Calculated properties

PET-OMAD-S+D3(BJ) (machine-learned potential) predicts that SeO₂ [Fdd2] has a unit cell volume (24 atoms) of 316.6 Å³.
Stillinger-Weber (force field) predicts that CdHg₂SeTe₂ [P3m1] has a unit cell volume (6 atoms) of 190.0 Å³.
DFT-LDA gives PbSb2O6-type MnSb₂O₆ a unit cell volume (9 atoms) of 105.0 Å³.
DFT-LDA gives Ca₄BiSe₂I [I4/mmm] a unit cell volume of 452.2 Å³ and a number of atoms in the cell of 16.
r²SCAN predicts that AcHf₂N₃ [P3̄m1] has a unit cell volume (6 atoms) of 84.06 Å³.
r²SCAN gives AlGe₄ [R3̄m] a unit cell volume (hexagonal axes, 15 atoms) of 336.1 Å³.
PET-MAD-S 1.6 (machine-learned potential) gives In4NPSb2 [R3m] a unit cell volume (hexagonal axes, Z = 3) of 651.1 Å³.
GGA-PBEsol gives ZrTaCN [P4/mmm] a unit cell volume of 45.44 Å³, a number of formula units Z of 1 and a volume per atom of 11.36 Å³.
r2SCAN+rVV10 gives ZnGa₂TeSe₃ [P1] a unit cell volume (7 atoms) of 177.4 Å³.
PET-OMat-S (machine-learned potential) gives NiB [I4₁/amd] a unit cell volume (16 atoms) of 128.6 Å³ and a volume per atom of 8.035 Å³.
r²SCAN predicts that Ni₅Ga₂Al [I4/mmm] has a unit cell volume of 183.2 Å³, a number of formula units Z of 2 and a volume per atom of 11.45 Å³.
r2SCAN+rVV10 gives CsClO4·H2O [P21] a unit cell volume of 264.6 Å³, a number of formula units Z of 2 and a volume per atom of 14.70 Å³.